Simulation summary

Sn$_{2}$Tl$_{2}$S$_{5}$ [C2/c] / r2SCAN+rVV10 / reaction energy for loss of sulfur as a solid 0.52 eV/atom / weight loss as sulfur in the first decomposition step 3.0 %